{"formula": "Ge2Te3", "sg": "P-31m, no. 162", "xc": "rev-vdW-DF2", "total magnetic moment per formula unit [μB]": 0.00}
{"formula": "NiPtCoFe3", "sg": "Amm2, no. 38", "xc": "r2SCAN", "remark": "another spin order may be lower", "net moment [μB per formula unit]": 11.59}
{"formula": "Ca3GeO6", "sg": "Pnma, no. 62", "xc": "r2SCAN+rVV10", "net magnetic moment [μB per formula unit]": 0.00}
{"formula": "Hg2Rh", "sg": "P4/mmm, no. 123", "xc": "PBE", "total spin moment [μB/formula unit]": 0.00}
{"formula": "CdAsP", "sg": "I2_12_12_1, no. 24", "xc": "HSE06", "magnetic moment [μB per formula unit]": 0.00}
{"formula": "Ni3NCl2I", "sg": "Pm, no. 6", "xc": "PBEsol+SOC", "net magnetic moment [μB/formula unit]": 0.35}
{"formula": "Y-124 (Ba2YCu4O8)", "sg": "Cmmm, no. 65", "xc": "r2SCAN", "remark": "in its own antiferromagnetic order", "net moment [μB per formula unit]": 0.00}
{"formula": "Fe6LiGe4", "sg": "R-3m, no. 166", "xc": "PBE", "net moment [μB/formula unit]": 0.00}
{"formula": "LaBaSbO5", "sg": "P2_1/c, no. 14", "xc": "r2SCAN", "magnetic moment per formula unit [μB]": 0.00}
{"formula": "CaFeCo8Si4", "sg": "I4/mcm", "xc": "r2SCAN", "total spin moment per formula unit [μB]": 11.82}
{"formula": "Zn2H3BF4", "sg": "Cm, no. 8", "xc": "HSE06+D3", "total magnetic moment [μB/formula unit]": 0.00}
{"formula": "Ga2SbO5", "sg": "Cmcm, no. 63", "xc": "r2SCAN+rVV10", "net moment per formula unit [μB]": 0.00}
{"formula": "Zr4CdAl2", "sg": "Cmmm", "xc": "r2SCAN", "magnetic moment [μB per formula unit]": 0.00}
{"formula": "Sn2NI", "sg": "C2/c, no. 15", "xc": "r2SCAN+rVV10", "magnetic moment per formula unit [μB]": 0.00}
{"formula": "IrAlO3", "sg": "Pc, no. 7", "xc": "r2SCAN", "remark": "the magnetic order is undecided", "net moment per formula unit [μB]": 0.07}
{"formula": "Fe2Ru6La3C6", "sg": "Fmmm, no. 69", "xc": "PBE", "total spin moment [μB per formula unit]": 0.00}
{"formula": "GaAgTl2F6", "sg": "R-3, no. 148", "xc": "r2SCAN+rVV10", "magnetic moment [μB/formula unit]": 0.00}
{"formula": "Ni5PtMn2", "sg": "P4/mmm, no. 123", "xc": "AM05", "remark": "another spin order may be lower", "total magnetic moment [μB/formula unit]": 9.22}
{"formula": "Pd2Dy2Ge3", "sg": "Cmcm, no. 63", "xc": "r2SCAN", "remark": "4f moments left out", "total spin moment per formula unit [μB]": 0.00}
{"formula": "TaTi2ScC4", "sg": "R-3m, no. 166", "xc": "r2SCAN", "magnetic moment per formula unit [μB]": 0.00}
{"formula": "ZnMgSe2", "sg": "Pmn2_1, no. 31", "xc": "HSE06", "net moment per formula unit [μB]": 0.00}
{"formula": "τ-boride Co21Hf2B6", "xc": "r2SCAN", "total spin moment [μB per formula unit]": 27.54}
{"formula": "Mo2Gd2C3", "sg": "C2/m, no. 12", "xc": "PBE", "magnetic moment [μB per formula unit]": 13.99}
{"formula": "GdBe2Ge2", "sg": "I4/mmm", "xc": "r2SCAN", "total spin moment [μB per formula unit]": 0.00}
{"formula": "Pd16Hf5ScSi7", "sg": "I4mm, no. 107", "xc": "r2SCAN", "total magnetic moment per formula unit [μB]": 0.00}
{"formula": "trithallium phosphate (Tl3PO4)", "sg": "P6_3, no. 173", "xc": "r2SCAN", "net moment per formula unit [μB]": 0.00}
{"formula": "silicon(IV) sulfide (SiS2)", "sg": "F222, no. 22", "xc": "r2SCANh", "total magnetic moment per formula unit [μB]": 0.00}
{"formula": "Cs4Au3Br", "sg": "Im-3m", "xc": "PBE", "net moment per formula unit [μB]": 0.00}
{"formula": "Mo6TiN2S6", "sg": "R-3, no. 148", "xc": "r2SCAN", "total magnetic moment [μB/formula unit]": 0.00}
{"formula": "cerous bromide (CeBr3)", "sg": "P6_3/m, no. 176", "xc": "MS0", "total magnetic moment per formula unit [μB]": 1.0}
{"formula": "GaLi3", "sg": "R-3m, no. 166", "xc": "PBE", "total spin moment per formula unit [μB]": 0.00}
{"formula": "Hf5Y2La3N10", "sg": "R-3m, no. 166", "xc": "r2SCAN", "net magnetic moment [μB/formula unit]": 0.00}